Simulation summary

| crystal | symmetry | theory | unit cell volume (48 atoms) [Å³] |
|---|---|---|---|
| VCl2 | Fd-3m | r²SCAN+U+rVV10 | 1040 |